First-principles data

Compound	Space group	Case	Method	Remark	Result
Zn2In2Sn	P2/m	-	r2SCAN	elastically unstable	elastic modulus c44 -8.8 GPa; elastic modulus c55 2.1 GPa; elastic modulus c66 13.0 GPa; elastic modulus c15 0.2 GPa; elastic modulus c25 1.2 GPa; elastic modulus c35 -1.2 GPa
K2ZnSn	Cmcm	-	r2SCAN	-	hole effective mass along the a axis 0.69 m_e; effective hole mass along the crystallographic c axis 0.73 m_e; b-axis hole effective mass 2.2 m_e
Y2NiPd3Ge4	P-4m2	-	r2SCAN	-	electron occupation of the 4d subshell per yttrium atom 2.0; yttrium 4d band centre (filled states only, Fermi level at zero) -2.51 eV; electron occupation of the 3d subshell per nickel atom 8.9; nickel 3d band centre (filled states only, Fermi level at zero) -1.82 eV; electron occupation of the 4d subshell per palladium atom 9.2; palladium 4d band centre (filled states only, Fermi level at zero) -3.97 eV
Sc2PtPd	P4/mmm	-	r2SCAN-L	-	density of states within about 0.4 eV of the Fermi energy 0.665 states/eV per atom
ZrPd6Zn	P4/mmm	(100)-oriented surface	r2SCAN	-	work function φ 4.67 eV
NbFeRhPt	Pmmm	-	r2SCAN+SOC	-	m_orb(Nb) for M ∥ b -0.014 μ_B; m_orb(Fe) for M ∥ b 0.054 μ_B
ZrCoAl5	P4/mmm	-	r2SCAN	-	EFG V_zz (Zr) -2.78 ×10²¹ V/m²; Zr quadrupolar asymmetry parameter η_Q 0.00; magnitude of e²qQ/h at the Zr site 11.8 MHz; position of the highest-frequency peak in the zirconium NQR spectrum 3.55 MHz; EFG V_zz (Co) 1.29 ×10²¹ V/m²; Co quadrupolar asymmetry parameter η_Q 0.00
Mg2AgGaSe3S	Cm	-	PBEsol	-	volume 24.3 Å^3/atom
phenacite-type Ge3N4	-	-	r2SCAN	-	1D u_rms(Ge) at 298 K 0.056 Å; 1D u_rms(N) at 298 K 0.073 Å
BaLa4Te5	C2/m	-	r2SCAN+rVV10	-	N_5d(E_F) of Ba in states/(eV·Ba atom) 0.47; N_5d(E_F) of La in states/(eV·La atom) 0.97; N_4f(E_F) of La in states/(eV·La atom) 0.22; N_5s(E_F) of Te in states/(eV·Te atom) 0.003; N_5p(E_F) of Te in states/(eV·Te atom) 0.064
NaPu(PO4)2	C2/m	-	r2SCAN	-	modulus of the Pu atomic spin moment with SO coupling 2.64 μ_B; spin contribution to the total magnetic moment with SOC 2.85 μB per formula unit
TlCaTaS4	P21/m	-	r2SCAN+rVV10	-	EFG V_zz (Tl) -5.02 ×10²¹ V/m²; Tl quadrupolar asymmetry parameter η_Q 0.14; EFG V_zz (Ca) 2.02 ×10²¹ V/m²; Ca quadrupolar asymmetry parameter η_Q 0.36; magnitude of e²qQ/h at the Ca site 1.99 MHz; position of the highest-frequency peak in the calcium NQR spectrum 0.421 MHz
RhAu2Zn2	Cmmm	-	r2SCAN	elastically unstable	elastic modulus c44 -4.8 GPa; elastic modulus c55 63.3 GPa; elastic modulus c66 74.0 GPa
Sr2Pd3AlSi4	P-4m2	-	r2SCAN	metallic, and in good metals electrons carry most of the heat	ratio of bulk modulus to shear modulus 2.17; longitudinal speed of sound 5.32 km s⁻¹; transverse speed of sound 2.85 km s⁻¹; Debye velocity 3.18 km s⁻¹; Debye temperature 357 K; theoretical minimum κ_L 0.87 W m⁻¹ K⁻¹
Na2SiS3	C2/m	-	HSE12s	-	calculated E_g (direct) 3.651 eV
Ti3Ni2Si3	Cmcm	-	r2SCAN	-	reflectance at 450 nm 46 %; reflectance at 550 nm 49 %; reflectance at 633 nm 51 %; reflectance at 650 nm 52 %